Computed values

At the r2SCAN meta-GGA level, Nb6HgAl [P4/nmm] shows a shear modulus of 35 GPa and a Young's modulus of 97 GPa. According to HSE06 hybrid DFT, F on O's site next to Hf on In's site in InGaZnO4 [P2/m] (an ordered alloy) has a binding energy (positive if they attract) (Fermi level at the valence band's top) of -0.13 eV, a binding energy (positive if they attract) (Fermi level at mid-gap) of -0.13 eV, a binding energy (positive if they attract) (Fermi level at the conduction band's bottom) of -0.13 eV and a binding energy (positive if they attract) (between neutral defects) of -0.13 eV. According to HSE06 hybrid DFT, the (100) surface of rock-salt SrS [Fm-3m] (ending in SrS over SrS, from the bulk band edges) has a surface electron affinity of 1.73 eV. At the PET-OMAD-S (machine-learned potential) level, the tungsten molybdenum sulfide WMoS$_6$ [P3m1] (remark: without LO-TO splitting) shows a highest zone-center phonon frequency of 509 cm⁻¹. At the r2SCAN with HSE06 band edges level, ZrSi2 on Si(001), with segregated Al (remark: this method failed its lab check) shows an electron barrier of 0.51 eV and a hole barrier of 0.61 eV. At the HLE16 level, the sodium beryllium zinc phosphide NaBe$_2$Zn$_2$P$_3$ [R3m] (R3m chemical order, 67% hetero-pairs) shows an onset of strong absorption (10 per μm) of 2.470 eV, a reflectance at 589 nm of 28.40 %, a refractive index at 589 nm of 3.281, an extinction coefficient at 589 nm of 0.035, a refractive index at 193 nm of 1.539 and an extinction coefficient at 193 nm of 2.680. At the DFT (PBEsol) level, phenakite (beryllium orthosilicate) (temperature: 300) shows a lattice thermal conductivity in its best direction at 300 K by the Boltzmann equation in PBEsol of 71.74 W/(m K), a mean lattice thermal conductivity with one isotope of each element at 300 K by the Boltzmann equation in PBEsol of 54.47 W/(m K), a share of the heat-carrying phonons' scattering that is by four-phonon collisions at 300 K by the Boltzmann equation in PBEsol of 3.2 %, a free path beyond which half of the heat is carried at 300 K by the Boltzmann equation in PBEsol of 162.4 nm, a lattice thermal conductivity along a at 300 K by the Boltzmann equation in PBEsol of 45.20 W/(m K) and a lattice thermal conductivity along b at 300 K by the Boltzmann equation in PBEsol of 45.20 W/(m K). At the r2SCAN with spin–orbit coupling level, intermetallic TiAu$_4$ [I4/m] shows an orbital moments (spins along c, Au) of 0.005 μB and an orbital moments (spins along a, Au) of 0.001 μB. At the r2SCAN meta-GGA level, Y3RuZn8 [R3m] shows a volume of 17.3 Å³ per atom. At the r2SCAN with HSE06 band edges level, the B$_{Si}$ defect in strontium calcium silicide SrCaSi [Pnma] (remark: further charges may be stable) shows a transition level above valence band (+2/0) of 0.26 eV, a transition level below conduction band (+2/0) of 0.59 eV, a transition level above valence band (0/-1) of 0.67 eV and a transition level below conduction band (0/-1) of 0.19 eV. At the r2SCAN+rVV10 level, C14H10N4 [P21/c] shows an electron density of states mass of 1.8 m_e, an effective density of conduction states at 300 K of 6.3e+19 per cm³, a distance to the next conduction band of 0.33 eV, a hole mass of 7.5 m_e, a hole density of states mass of 5.8 m_e and an effective density of valence states at 300 K of 3.5e+20 per cm³. According to r2SCAN meta-GGA, the (10$\bar{1}$2) surface of titanium gallium nitride Ti$_2$GaN [P6$_3$/mmc] has a work function of 3.56 eV. According to HSE06 hybrid DFT, the Mg$_{Zr}$–C$_{O}$ pair in baddeleyite (zirconium(IV) oxide) (remark: the host may rearrange around C_O–Mg_Zr(+6); C_O–Mg_Zr(+6) may not be converged) has a transition level above valence band (+6/+4) of 0.43 eV and a transition level below conduction band (+6/+4) of 4.78 eV. According to an optimally tuned hybrid (PBE-based), the magnesium zinc telluride MgZn$_3$Te$_4$ [I$\bar{4}$2m] has a tuned share of exact exchange at short range of 35.9 % and a spread of the Wannier function that it's tuned on of 3.33 Å². According to r2SCAN+rVV10, MgSb$_2$Se$_4$ [C2/m] has a distance to the next valence band of 0.36 eV. According to r2SCAN with spin–orbit coupling, Cs$_3$BaGe$_2$Cl$_9$ [P$\bar{3}$m1] has a valence spin splitting of 0.00 meV, a valence spin splitting coefficient α of 0.00 eV Å, a conduction split off energy of 0.19 eV, a conduction spin splitting of 0.00 meV and a conduction spin splitting coefficient α of 0.00 eV Å. According to r2SCAN meta-GGA, BaInGa2Ge [Imm2] has a plasma frequency of 4.49 eV, a rms Fermi velocity of 9.10 ×10⁵ m/s, a resistivity times mean free path of 24.2 ×10⁻¹⁶ Ω m², a lowest plasma frequency of 1.91 eV, a highest plasma frequency of 5.73 eV and a resistivity times mean free path along best axis of 14.9 ×10⁻¹⁶ Ω m². At the r2SCAN+U level, the manganese titanium oxide Mn$_9$TiO$_{20}$ [C2/m] shows an energy above hull of 88 meV/atom and a density of 4.31 g/cm³. At the r2SCAN with HSE06 band edges level, Hf on Sm's site in CsSm(CO3)2 [C2/c] (remark: further charges may be stable) shows a zero phonon line (hole capture at charge 0) of 4.94 eV, a relaxation energy (hole capture at charge 0) of 0.74 eV, a mean phonon energy (hole capture at charge 0) of 115 meV, a classical barrier to nonradiative capture (hole capture at charge 0) of 5.99 eV, an emission peak if radiative (hole capture at charge 0) of 4.20 eV and an emission width at 300 K (hole capture at charge 0) of 0.69 eV. At the GLLB-SC level, CsRbV2N4 [F-43m] (-2% uniaxial strain along [110]) shows a theoretical smallest direct gap of 1.241 eV. At the r2SCAN meta-GGA level, intermetallic Ni$_2$Pd$_5$ [I4/mmm] (remark: metallic, and in good metals electrons carry most of the heat) shows a bulk over shear modulus of 2.98, a longitudinal sound speed of 4.96 km/s, a transverse sound speed of 2.39 km/s, a mean sound speed of 2.68 km/s, a Debye temperature of 333 K and a minimum lattice thermal conductivity of 0.94 W/(m K). According to r2SCAN meta-GGA, the Sr$_{Hf}$–Sn$_{Hf}$ pair in monoclinic hafnium(IV) oxide (remark: the host may rearrange around Sn_Hf–Sr_Hf(0)) has a metastable transition level above valence band (0/-1) of 0.34 eV. In the lab, TaTe2 (C2/m) shows a density of 9.4 g/cm³. According to rev-vdW-DF2, 2H-tantalum(IV) telluride [P6$_3$/mmc] has a density of 8.93 g/cm³, an energy above competing phases of 45 meV/atom and a states at Fermi level of 1.08 per eV per atom. According to r2SCAN meta-GGA, the Hg$_{Ga}$ defect in D03 Fe$_3$Ga (25% Hg doping) (remark: doubtful: the average over energy may be far from the value at the Fermi level itself, and can even change the other way) has a density of states within about 0.4 eV of the Fermi level of 0.721 states/eV per atom and a spin polarisation near the Fermi level of -58.73 %.